HSEsol gives NaAg15Al16Te8Se24 (P1, #1) a volume of the conventional unit cell of 1629 Å³ and a number of atoms in the cell of 64.
r²SCAN gives MgZr(BO3)2 (R-3, #148) a volume of the conventional unit cell (hexagonal axes, Z = 3) of 296.7 Å³.
r2SCAN+rVV10 gives Li2Rh3In2 (R-3m, #166) a volume of the conventional unit cell (hexagonal axes) of 316.7 Å³ and a number of formula units Z of 3.
PBEsol predicts that Ta2Zr2GeSi (P4mm, #99) has a unit cell volume (6 atoms) of 105.0 Å³.
r2SCAN+rVV10 gives PdGeAs2 (Pmc2_1, #26) a unit cell volume of 311.0 Å³ and a number of formula units Z of 4.
PBEsol gives Sc3AlAs4S16 (I-4, #82) a unit cell volume (48 atoms) of 1160 Å³.
r2SCAN-L predicts that Al4Se3S2 (C2/m, #12) has a volume of the conventional unit cell (18 atoms) of 352.2 Å³.
r²SCAN predicts that Ba2TlO3Br (P4/nmm) has a conventional cell volume of 296.4 Å³, a number of formula units Z of 2 and a volume per atom of 21.17 Å³.